Simulation summary

With PET-OMat-S (machine-learned potential), we obtain for CrGa4 intermetallic (C2/m) (remark: doubtful: it relaxed to a cell whose proportions differ from the given one's by over 8%) a volume of the conventional unit cell (Z = 2) of 151.8 Å³.
With r²SCAN, we obtain for Mg2MnRh5B2 (magnesium manganese rhodium boride) (P4/mbm) a volume of the conventional unit cell of 256.8 Å³ and a number of atoms in the cell of 20.
Calculations on TiV3O8 (titanium vanadium oxide) (P1) with r²SCAN+U yield a volume of the conventional unit cell of 278.2 Å³ and a number of atoms in the cell of 24.
With r²SCAN+rVV10, we obtain for cerium tetraboride (CeB4) (P4/mbm) a volume of the conventional unit cell (Z = 4) of 209.0 Å³ and a volume per atom of 10.45 Å³.
Calculations on Cd3ZnS4 (cadmium zinc sulfide) (Cm) with PBE yield a volume of the conventional unit cell of 779.6 Å³, a number of formula units Z of 4 and a volume per atom of 24.36 Å³.
Calculations on indium arsenide (InAs) (Pnnm) with r²SCAN+rVV10 yield a volume of the conventional unit cell (Z = 4) of 224.8 Å³.
With PET-OMAD-S (machine-learned potential), we obtain for 3R-copper gallium oxide a volume of the conventional unit cell (hexagonal axes) of 130.9 Å³, a number of atoms in the cell of 12 and a volume per atom of 10.91 Å³.
With r²SCAN+rVV10, we obtain for AcI2Cl (Cmcm) a volume of the conventional unit cell of 622.2 Å³ and a number of formula units Z of 4.
With r²SCANh, we obtain for KNa2GaO3 (Pnma) a volume of the conventional unit cell (28 atoms) of 401.0 Å³.
Calculations on lithium (Li) (Im-3m) with RPBE yield a volume of the conventional unit cell (2 atoms) of 42.14 Å³.
Calculations on B2 titanium aluminide with PBE yield a volume of the conventional unit cell of 32.58 Å³ and a number of atoms in the cell of 2.
With r²SCAN, we obtain for Li6PoO6 (R-3m) a volume of the conventional unit cell (hexagonal axes, 39 atoms) of 434.1 Å³.
With PET-MAD-S 1.6 (machine-learned potential), we obtain for Pd2AuTl intermetallic (P4/mmm) a volume of the conventional unit cell of 70.29 Å³, a number of atoms in the cell of 4 and a volume per atom of 17.57 Å³.
Calculations on CaPd2Pt3 (P6/mmm) with r²SCAN yield a volume of the conventional unit cell (6 atoms) of 108.0 Å³ and a volume per atom of 18.00 Å³.
Calculations on Sc2PdIn (P4/mmm) with r²SCAN yield a volume of the conventional unit cell (4 atoms) of 80.84 Å³.
Calculations on TlOI (Pmmn) with LDA yield a volume of the conventional unit cell (Z = 2) of 149.1 Å³.